Computed values

Crystal, Space group, Method, Remark, Result
Cs₂H₂SSe, "Pm, #6", optB88-vdW, doubtful: it relaxed to a cell whose proportions differ from the given one's by over 8%, unit cell volume 183.8 Å³; number of atoms in the cell 6
ZnLaAsTe, "R3m, #160", r2SCAN+rVV10, -, "volume of the conventional unit cell (hexagonal axes, Z = 3) 353.0 Å³"
TiCrF₈, "P1̄, #2", r2SCAN+U+rVV10, -, unit cell volume 855.0 Å³; number of atoms in the cell 60; volume per atom 14.25 Å³
Ti₂GaSbO₈, "Immm, #71", r2SCANh, -, volume of the conventional unit cell 252.0 Å³; number of formula units Z 2
TaFe2, P63/mmc, HSEsol, -, cell volume V 164.4 Å³; number of formula units Z 4
Al₆In₂AsPSb₆, "Cm, #8", DFT (r2SCAN), -, unit cell volume 919.8 Å³; number of formula units Z 2
Ba2SnNbO6, Fm-3m, DFT (r2SCAN), -, unit cell volume (40 atoms) 597.9 Å³
TaWCo4, P-3m1, DFT (PBEsol), -, unit cell volume 142.9 Å³; number of atoms in the cell 12; volume per atom 11.91 Å³
V₂Nb₂CN₃, "P3m1, #156", DFT (PBEsol), -, cell volume V 77.52 Å³; number of formula units Z 1
OsCr₃S₄, "P1̄, #2", MACE-MPA-0 (machine-learned potential), -, cell volume V 228.0 Å³; number of atoms in the cell 16
MoTcCl7, C2/m, r2SCAN+U+rVV10, -, unit cell volume 882.0 Å³; number of formula units Z 4
InNaCs₂I₆, "P4/mmm, #123", DFT (PBEsol), -, unit cell volume (Z = 1) 434.0 Å³
Sc5AsSe5, C2/m, DFT (r2SCAN), -, unit-cell volume (Z = 2) 482.5 Å³
Ni₂Lu₂O₇, "Fd3̄m, #227", HISS, -, conventional cell volume (88 atoms) 891.6 Å³
Au6As2O6SeS, R3, AM05, -, "volume of the conventional unit cell (hexagonal axes, 48 atoms) 931.9 Å³; volume per atom 19.42 Å³"
WTeO₆, "R3̄, #148", PET-OMAD-S (machine-learned potential), -, "unit-cell volume (hexagonal axes, Z = 3) 298.1 Å³"